When K2O6BrCl (space group R3m) is calculated with r2SCAN+rVV10 (remark: doubtful: it includes the strain energy of another functional's geometry), the ΔH_mix relative to KO3Br (R3m) and KO3Cl (R3m) is 7.502 meV atom⁻¹.